Q: What does DFT (r2SCAN) give for Mn2IrAl (space group Pmmn)?
A: The net magnetization is 0.00 μB/atom.

Task: estimate the hybrid DFT (HSE06) result for MgNa2SnS4 (space group I-4) (on the lattice of MgNa2SnSe4) (remark: doubtful: it relaxed to a cell whose proportions differ from the given one's by over 8%).
Answer: me* 0.35 mₑ

Task: estimate the HSE06+SOC result for the GaAs/Zn0.375Mg0.625S0.5Se0.5 heterojunction, strained to GaAs (110) (remark: this method failed a lab check: barrier for electrons).
Answer: Ec(Zn0.375Mg0.625S0.5Se0.5) - Ec(GaAs) 0.305 eV

Q: What does WC give for SrGaN (space group P4/nmm, no. 129)?
A: The density of states within about 0.2 eV of the Fermi energy is 0.172 states/eV per atom.

Task: estimate the r2SCAN+rVV10 result for InSe (space group Pnnm).
Answer: net magnetization 0.00 μB/atom

Q: What does DFT (r2SCAN) give for AgIn2AsTe2 (space group I-4m2)?
A: The net magnetization is 0.00 μB/atom.

Q: What does DFT (PBEsol) give for As substituting for Al (next to 3 C) in Al6C3N2 (space group R-3m) (1 in 18)?
A: The substitution energy E_sub is 3.24 eV.

Q: What does SevenNet-l3i5 (machine-learned potential) give for Cs2KNaAu2As2 (space group Pm)?
A: The ΔEf is -0.49 eV atom⁻¹.

Q: What does r2SCAN+rVV10 give for Pd(001) on TiO2(110) (rutile structure)?
A: The equilibrium interfacial distance d0 is 1.83 Å.

Q: What does DFT (r2SCAN) give for SrMg2PtAu (space group I4mm, no. 107)?
A: The unscreened plasma frequency is 5.43 eV, the root-mean-square Fermi velocity is 8.08 ×10⁵ m/s, the product of resistivity and mean free path is 14.7 ×10⁻¹⁶ Ω m², the smallest principal plasma frequency is 4.88 eV, the highest plasma frequency ωp in any direction is 6.38 eV and the figure of merit ρλ along the optimal transport axis is 11.5 ×10⁻¹⁶ Ω m².

Task: estimate the DFT (r2SCAN) result for the (100) face of CaMg2Ga (space group Cmcm, no. 63) (CaMg2Ga termination above CaMg2Ga).
Answer: vertical relaxation of surface gallium (negative towards the centre of the slab) -0.09 Å, vertical relaxation of surface magnesium (negative towards the centre of the slab) -0.12 Å and vertical relaxation of surface calcium (negative towards the centre of the slab) -0.07 Å

Task: estimate the HSE06+BSE result for CsKPtH2 (space group R3m, no. 160) (on the lattice of CsRbPtH2).
Answer: optical gap (lowest bright exciton) 1.756 eV